Calculated properties

According to PET-OMAD-S (machine-learned potential), N$_4$ScZr$_3$ (Pm-3m) has an average linear thermal expansion coefficient at 300 K of 6.401 ppm/K, a Grüneisen constant γ at 300 K of 1.655, a constant-pressure heat capacity at 300 K of 155.36 J/(mol K) and a S(298.15 K) of 138.56 J/(mol K).